Hf2Nb2Ru (I4/mmm) / r²SCAN / formation energy: -0.31 eV/atom
HgAs2 (Fmmm) / PET-MAD-S 1.6 (machine-learned potential) / formation energy: 0.34 eV/atom
Sr2TeS (P63/mmc) / r2SCAN+rVV10 / formation energy: -2.20 eV/atom
Rb5ClI4 (Immm) / rMS-RPBEl (remark: doubtful: it includes the strain energy of another functional's geometry) / formation energy: -1.62 eV/atom
ZrP2O7 (Pnnm) / HSE / formation energy: -2.79 eV/atom
LaAu5Ga3 (Cmcm) / r²SCAN / formation energy: -0.45 eV/atom
Pb3Ni3O11 (Pn-3) / r²SCAN / formation energy: -0.92 eV/atom
Sn5Se7 (C2/m) / GGA-PBEsol / formation energy: -0.37 eV/atom
Mn5Rh6Ge (Immm) / r²SCAN / formation energy: -0.51 eV/atom
Co4ZrTaSi4 (Cmmm) / DFT-LDA (remark: doubtful: it includes the strain energy of another functional's geometry) / formation energy: -0.75 eV/atom
MoRh6Si (P4/mmm) / PET-OMAD-S (machine-learned potential) / formation energy: -0.38 eV/atom
SrCo3As2 (P-1) / r²SCAN / formation energy: -0.41 eV/atom
ZnSnAsSb (R3m) / PET-OMat-S (machine-learned potential) / formation energy: -0.08 eV/atom
AlB3PAs3 (Pm) / GGA-PBEsol / formation energy: 0.02 eV/atom
Cs3Sb2Br9 (P-3m1) / vdW-DF-cx / formation energy: -1.23 eV/atom
MnGa31Sb24As8 (Cm) / r2SCAN+rVV10 / formation energy: -0.24 eV/atom
SiO2 (Pna21) / r²SCAN / formation energy: -3.02 eV/atom; vs lab value: SiO2 (alpha, P3121): formation enthalpy = -910.94 kJ/mol, or -3.1471 eV/atom (298 K)
Cu2VSe3S (Cm) / r2SCAN+D3(BJ) / formation energy: -0.49 eV/atom
ZnMoTeO6 (P21212) / r2SCAN+rVV10 / formation energy: -1.73 eV/atom
Ba2Lu2O5 (P4/mmm) / r²SCAN / formation energy: -3.34 eV/atom
BaCu4S4 (I4/m) / r²SCAN / formation energy: -0.76 eV/atom
Cd4SeTe3 (Cmmm) / PET-MAD-S 1.6 (machine-learned potential) / formation energy: -0.46 eV/atom
RbAsF6 (R-3m) / r²SCAN / formation energy: -2.64 eV/atom
C16H12Mn3N2O16 (P-1) / r2SCAN+rVV10 / formation energy: -0.86 eV/atom